DFT results

1. Y2CuZn16 in R3m: r2SCAN meta-GGA minimum Zn–Zn interatomic distance 2.52 angstrom, minimum Cu–Zn interatomic distance 2.55 angstrom, minimum Y–Cu interatomic distance 3.06 angstrom, minimum Y–Zn interatomic distance 3.08 angstrom
2. CaNi10Zn19 in P-1: r2SCAN meta-GGA formation energy from the elements -0.18 eV/atom